First-principles data

According to r2SCAN with HSE06 band edges, Li vacancy in LiGaSi2O6 (C2/c) (remark: further charges may be stable; The perfect crystal gains by a distortion that a defect or a carrier set off in another calculation, so it is probably unstable at 0 K, and these numbers are for the undistorted form) has a ZPL energy for electron capture by the 0 charge state of 4.78 eV, a relaxation energy for electron capture in charge state 0 of 1.49 eV, an average vibrational quantum for electron capture by a centre of charge 0 of 79 meV, a lower bound on the Huang–Rhys factor S for electron capture in charge state 0 of 19.0, a classical nonradiative multiphonon (NMP) barrier for electron capture in charge state 0 of 1.82 eV and a luminescence peak if a centre of charge 0 captures an electron radiatively of 3.29 eV. According to r²SCAN, CaGa4O7 (Pmn2_1, no. 31) has a vibrational free energy F_vib at T = 50 K of 68 meV per atom, a vibrational free energy F_vib at T = 100 K of 66 meV per atom, a vibrational free energy F_vib at T = 200 K of 55 meV per atom, a vibrational free energy F_vib at T = 298 K of 36 meV per atom, a vibrational free energy F_vib at T = 600 K of -55 meV per atom and a vibrational free energy F_vib at T = 1000 K of -232 meV per atom. According to r²SCAN, Cu2HgSnSe2S2 (Fmm2, no. 42) has a B/G of 2.87, a longitudinal wave velocity of 3.96 km/s, a v_t of 1.93 km/s, an average speed of sound of 2.17 km/s, a Debye characteristic temperature of 227 K and a lower limit of lattice thermal conductivity of 0.54 W/(m K). According to r²SCAN, ScAg2Al (Fm-3m) has a SC transition temperature (mu star = 0.10) of 0.11 K and a SC transition temperature (mu star = 0.16) of 0.00 K. According to r2SCAN+rVV10, the (010) surface plane of Sn2WO5 (P2_1/c, no. 14) (O-terminated, with Sn beneath) has an outward displacement of the outermost O atoms relative to the slab centre of 0.02 Å. According to r2SCAN+rVV10, Nb(110) on ZrO2(001) (baddeleyite structure) has an interlayer distance at the interface of 1.42 Å. According to r2SCAN+rVV10 with HSE06 band edges, F-43m GaAs(110) on F-43m AlAs(110) has a barrier height for holes going from GaAs to AlAs of 0.65 eV. Measurements on the interface of AlAs with GaAs find a valence band offset of 0.45 eV (in size, p-p heterojunction, charge transport analysis). According to r²SCAN, HfIrRhSn (I-4m2, no. 119) has a lattice parameter a of 4.227 Å, a c of 7.516 Å, a ρ of 14.65 g/cm³ and a mean distance to the closest neighbouring atom of 2.828 Å.